compound; space group; method; result
Cd3Mg3S4Se2; P3m1; LDA; "cell volume (Z = 1) 294.7 Å³; volume per atom 24.55 Å³"
gamma-TiAl; -; PBEsol; "cell volume 31.56 Å³; number of atoms in the cell 2; volume per atom 15.78 Å³"